DFT results

Al2PSb (R3m), at 1 GPa / PET-MAD-S 1.6 (machine-learned potential) / average κ<sub>L</sub> at room temperature: 22.03 W/(m·K) / κ<sub>L</sub> perpendicular to c at room temperature: 27.36 W/(m·K) / average lattice thermal conductivity of the isotopically pure crystal at room temperature: 22.21 W/(m·K)
rhombohedral La<sub>6</sub>IrO<sub>12</sub> (R-3, no. 148) / r²SCAN / B<sub>0</sub>: 130 GPa
orthorhombic ZnGaSnAs<sub>3</sub> (C222<sub>1</sub>, no. 20), (011) surface plane / r²SCAN / surface ionisation energy: 5.1 eV
Rb3NaCe2Se6 (C2/m) / r2SCAN+rVV10 / enthalpy of formation: -1.7 eV per atom